DFT results

Task: estimate the r²SCAN result for RhVO4 (Cc).
Answer: cell volume (Z = 4) 247.9 Å³ and volume per atom 10.33 Å³

Q: What does r²SCAN give for Ru3Ni (Pmm2)?
A: The volume of the unit cell is 51.37 Å³ and the number of atoms in the cell is 4.

Task: estimate the PBE+D3(BJ) result for Ga3As2Sb (P3m1, #156).
Answer: unit cell volume (Z = 1) 149.1 Å³

Q: What does WC give for MgCd2ZnSe4 (R3m)?
A: The volume of the unit cell (hexagonal axes) is 638.1 Å³, the number of atoms in the cell is 24 and the volume per atom is 26.59 Å³.

Q: What does r²SCAN give for intermetallic Rh2In2Sn (P-3m1, #164)?
A: The unit cell volume is 95.75 Å³, the number of formula units Z is 1 and the volume per atom is 19.15 Å³.

Task: estimate the PET-MAD-S 1.6 (machine-learned potential) result for Hf2Se3 (R-3).
Answer: conventional cell volume (hexagonal axes, 30 atoms) 690.4 Å³ and volume per atom 23.01 Å³

Task: estimate the r²SCAN result for Cd2Mg4SOTe4 (C2, #5).
Answer: cell volume V 666.8 Å³ and number of formula units Z 2

Q: What does MACE-MPA-0 (machine-learned potential) give for intermetallic Zr2CoNiBi2 (P-4m2, #115)?
A: The unit-cell volume is 121.5 Å³ and the number of formula units Z is 1.

Q: What does r²SCAN give for Cd2SnSiBi4 (I-4)?
A: The volume of the conventional unit cell is 574.6 Å³, the number of formula units Z is 2 and the volume per atom is 35.91 Å³.

Task: estimate the r²SCAN result for MgAsTe2Br (C2/m, #12).
Answer: conventional cell volume (20 atoms) 611.7 Å³

Q: What does r²SCAN give for intermetallic VNi5 (C2/m, #12)?
A: The cell volume is 128.4 Å³, the number of formula units Z is 2 and the volume per atom is 10.70 Å³.

Task: estimate the SevenNet-l3i5 (machine-learned potential) result for PbS2 (I4/mcm).
Answer: unit cell volume (Z = 4) 291.1 Å³

Task: estimate the optB88-vdW result for SrTi2C2 (I4/mmm).
Answer: volume of the unit cell (Z = 2) 165.8 Å³

Q: What does r2SCAN+D4 give for C15 ScIr2 (Fd-3m)?
A: The cell volume (Z = 8) is 395.3 Å³.

Task: estimate the SevenNet-0 (machine-learned potential) result for germanium diselenide (GeSe2) (P3_121, #152).
Answer: unit-cell volume 254.3 Å³ and number of formula units Z 3

Q: What does PBEsol give for Li6AsSb (P-6m2, #187)?
A: The volume of the conventional unit cell is 139.9 Å³ and the number of formula units Z is 1.

Q: What does r²SCAN give for intermetallic LiTi7Al24 (P4/mmm, #123)?
A: The cell volume V (Z = 1) is 502.4 Å³ and the volume per atom is 15.70 Å³.

Q: What does LDA give for Ga2YB3As6 (P3m1, #156)?
A: The cell volume is 200.2 Å³, the number of atoms in the cell is 12 and the volume per atom is 16.68 Å³.

Q: What does PET-OMAD-S (machine-learned potential) give for In3GaAsSb3 (Pmm2, #25)?
A: The cell volume V (8 atoms) is 251.4 Å³ and the volume per atom is 31.43 Å³.

Q: What does r²SCAN give for intermetallic NiCu6Zn (P4/mmm, #123)?
A: The unit cell volume (8 atoms) is 92.35 Å³.

Task: estimate the r2SCAN-L result for MgCdHg2S4 (P3m1).
Answer: unit cell volume 202.4 Å³, number of atoms in the cell 8 and volume per atom 25.30 Å³

Task: estimate the EAM (force field) result for intermetallic FeCo3Pt (P2_1/m, #11).
Answer: unit cell volume (Z = 2) 117.2 Å³

Task: estimate the r2SCAN+rVV10 result for Li2PdP2O7 (Imma, #74).
Answer: volume of the conventional unit cell (Z = 4) 577.4 Å³

Task: estimate the SevenNet-l3i5 (machine-learned potential) result for intermetallic MgRh5 (P-62m, #189).
Answer: unit cell volume 86.82 Å³ and number of atoms in the cell 6